PET-OMat-S (machine-learned potential) predicts that KCaI3 (R-3) has a bulk modulus of 12 GPa.